Simulation summary

Compound & Symmetry & Theory & Remark & Result \\
\hline
Ac$_{3}$Al$_{2}$RhO$_{9}$ & #164 & r²SCAN & - & E above hull 3 meV atom⁻¹; atomisation energy per atom 6.43 eV atom⁻¹; ρ$_{calc}$ 9.12 g/cm³; formation enthalpy with spin-orbit coupling -3.176 eV atom⁻¹ \\
K$_{3}$Ni$_{2}$PaO$_{6}$ & #12 & r2SCAN+U & - & E above hull 82 meV atom⁻¹; ρ$_{calc}$ 5.63 g/cm³; formation enthalpy with spin-orbit coupling -2.182 eV atom⁻¹ \\
KHgCoCl$_{6}$ & #5 & r2SCAN+U+rVV10 & - & E above hull 89 meV atom⁻¹; ρ$_{calc}$ 3.13 g/cm³; formation enthalpy with spin-orbit coupling -1.045 eV atom⁻¹ \\
TlAuTc2O8 & C2/m & r2SCAN+rVV10 & - & E above hull 75 meV atom⁻¹; atomisation energy per atom 4.71 eV atom⁻¹; ρ$_{calc}$ 6.35 g/cm³; formation enthalpy with spin-orbit coupling -1.168 eV atom⁻¹ \\
FePaSi$_{2}$O$_{8}$ & #119 & r2SCAN+U & - & E above hull 110 meV atom⁻¹; ρ$_{calc}$ 5.74 g/cm³; formation enthalpy with spin-orbit coupling -2.968 eV atom⁻¹ \\
C$_{16}$H$_{15}$NO & #1 & r2SCAN+rVV10 & - & E above hull 152 meV atom⁻¹; atomisation energy per atom 5.12 eV atom⁻¹; ρ$_{calc}$ 1.34 g/cm³ \\
LiTlThS3 & Cmcm & r2SCAN+rVV10 & - & E above hull 45 meV atom⁻¹; atomisation energy per atom 4.87 eV atom⁻¹; ρ$_{calc}$ 5.95 g/cm³; formation enthalpy with spin-orbit coupling -1.583 eV atom⁻¹ \\
Na$_{3}$PmAc$_{2}$Te$_{6}$ & #12 & r2SCAN+rVV10 & 4f levels left out & E above hull 7 meV atom⁻¹; ρ$_{calc}$ 5.66 g/cm³; formation enthalpy with spin-orbit coupling -1.601 eV atom⁻¹ \\
nickelpicromerite (K$_{2}$Ni(SO$_{4}$)$_{2}$·6H$_{2}$O) & - & r2SCAN+U & - & E above hull 0.0 meV atom⁻¹; ρ$_{calc}$ 2.27 g/cm³ \\
NaSmSe$_{2}$ & #166 & r2SCAN+rVV10 & 4f levels left out & E above hull 0.0 meV atom⁻¹; ρ$_{calc}$ 5.26 g/cm³ \\
Rb$_{2}$Ag$_{2}$SrI$_{6}$ & #12 & r2SCAN+rVV10 & - & E above hull 77 meV atom⁻¹; atomisation energy per atom 2.89 eV atom⁻¹; ρ$_{calc}$ 4.28 g/cm³; formation enthalpy with spin-orbit coupling -1.177 eV atom⁻¹ \\
Rb$_{2}$KTlF$_{4}$ & #10 & r²SCAN & - & E above hull 17 meV atom⁻¹; atomisation energy per atom 3.61 eV atom⁻¹; ρ$_{calc}$ 4.78 g/cm³; formation enthalpy with spin-orbit coupling -2.598 eV atom⁻¹ \\
perovskite YbCrO$_{3}$ & - & r2SCAN+U & - & E above hull 0.0 meV atom⁻¹; ρ$_{calc}$ 8.48 g/cm³; formation enthalpy with spin-orbit coupling -3.021 eV atom⁻¹ \\
Au(AsF$_{6}$)$_{2}$ & #2 & r2SCAN+rVV10 & - & E above hull 0.0 meV atom⁻¹; atomisation energy per atom 3.40 eV atom⁻¹; ρ$_{calc}$ 4.90 g/cm³; formation enthalpy with spin-orbit coupling -2.025 eV atom⁻¹ \\
CsCdMoF$_{6}$ & #74 & r2SCAN+U & - & E above hull 18 meV atom⁻¹; ρ$_{calc}$ 4.44 g/cm³ \\
KPbCuCl$_{6}$ & #5 & r2SCAN+rVV10 & - & E above hull 94 meV atom⁻¹; atomisation energy per atom 3.00 eV atom⁻¹; ρ$_{calc}$ 3.39 g/cm³; formation enthalpy with spin-orbit coupling -1.188 eV atom⁻¹ \\
C$_{13}$H$_{14}$Br$_{2}$Ti & #15 & r2SCAN+rVV10 & - & E above hull 114 meV atom⁻¹; atomisation energy per atom 4.88 eV atom⁻¹; ρ$_{calc}$ 2.00 g/cm³ \\
Ba2PuO2(PO4)2 & C2/m & r²SCAN & - & E above hull 0.0 meV atom⁻¹; atomisation energy per atom 5.80 eV atom⁻¹; ρ$_{calc}$ 5.26 g/cm³; formation enthalpy with spin-orbit coupling -2.990 eV atom⁻¹ \\
AmB$_{2}$O$_{4}$Cl & #2 & r²SCAN & - & E above hull 16 meV atom⁻¹; atomisation energy per atom 6.14 eV atom⁻¹; ρ$_{calc}$ 5.84 g/cm³; formation enthalpy with spin-orbit coupling -2.743 eV atom⁻¹ \\
K$_{5}$BaNbAs$_{4}$ & #9 & r2SCAN+rVV10 & - & E above hull 0.0 meV atom⁻¹; atomisation energy per atom 3.15 eV atom⁻¹; ρ$_{calc}$ 3.22 g/cm³ \\
NaCaBi & #189 & r2SCAN+rVV10 & - & E above hull 0.0 meV atom⁻¹; atomisation energy per atom 2.80 eV atom⁻¹; ρ$_{calc}$ 5.02 g/cm³; formation enthalpy with spin-orbit coupling -0.816 eV atom⁻¹ \\
Na$_{4}$I$_{3}$Br & #13 & r2SCAN+rVV10 & - & E above hull 9 meV atom⁻¹; atomisation energy per atom 2.84 eV atom⁻¹; ρ$_{calc}$ 3.70 g/cm³; formation enthalpy with spin-orbit coupling -1.533 eV atom⁻¹ \\
Cs2CrS4 & Pnma & r2SCAN+rVV10 & - & E above hull 61 meV atom⁻¹; atomisation energy per atom 3.57 eV atom⁻¹; ρ$_{calc}$ 3.44 g/cm³ \\
C8H14INO2Si & P21 & r2SCAN+rVV10 & - & E above hull 242 meV atom⁻¹; atomisation energy per atom 4.44 eV atom⁻¹; ρ$_{calc}$ 1.88 g/cm³; formation enthalpy with spin-orbit coupling -0.326 eV atom⁻¹ \\